Simulation summary

Formula  Space group  Case  Method  Remark  Result  experiment
ZnPbP$_2$  I$\bar{4}$2d, #122  -  GAM  -  bulk modulus 52 GPa  -
InGaSn  I4mm, #107  -  r2SCAN  -  colour CIELAB (L*) 95; colour CIELAB (a*) 1; colour CIELAB (b*) -1; colour CIELAB (C*) 1  -
Y$_5$PtAu$_2$  Pbam, #55  -  r2SCAN  -  states at the Fermi level per eV per atom of its element (Y 4d) 0.98; states at the Fermi level per eV per atom of its element (Pt 5d) 0.081; states at the Fermi level per eV per atom of its element (Au 5d) 0.078  -
WAlO4  Cmmm  -  HSE06  doubtful: it includes the strain energy of another functional's geometry  formation energy -2.48 eV per atom  -
C$_{12}$H$_{12}$N$_2$O$_2$S  P$\bar{1}$, #2  -  r²SCAN+rVV10 shifted to the HSE06 gap  -  refractive index at long wavelengths 1.90; electronic permittivity 3.60; refractive index at 589 nm 2.02; birefringence at long wavelengths 0.541; birefringence at 589 nm 0.729; Abbe number 7.1  -
MgCo$_2$Ga  P4/mmm, #123  -  r2SCAN  -  mean Bader charge (Mg) 1.58 e; mean Bader charge (Co) -0.71 e; mean Bader charge (Ga) -0.15 e  -
CoPd$_3$  I4/mmm, #139  -  r2SCAN  -  site moments (Co) 2.36 μB  CoPd3 (phase not stated): ordered moment = 2 μB (for Co, neutron diffraction)
Bi$_3$AsSe$_3$  P2$_1$/m, #11  (10$\bar{1}$) facet, outermost layer Se, subsurface Se and Bi  r²SCAN+rVV10  -  outer atoms move out from slab middle (Se) 0.05 Å  -
film of tetragonal V$_5$Si$_3$ (110) on tetragonal InGaP$_2$ (100) [zincblende (110)]  -  -  r²SCAN+rVV10  this method failed a lab check: work of separation  work of separation 2.77 J/m²  -
trigonal LaSnSbO6  P312, trigonal  calculated at 300 K  r2SCAN  -  frequency below which heat is carried in 100 nm grains (50%) 80 cm-1; frequency below which heat is carried in 100 nm grains (90%) 271 cm-1  -
PtAu3Zn8  Fmmm  -  r2SCAN  -  permittivity at 633 nm (ε1) -18; permittivity at 633 nm (ε2) 12  -
SrO$_3$  Aea2, #41  +1.5% shear strain between [100] and [010]  PBEsol  -  lowest optical phonon at the zone centre (negative if imaginary) 58.23 cm⁻¹; mean electronic relative permittivity 3.104; long-wavelength refractive index (mean over directions) 1.762  -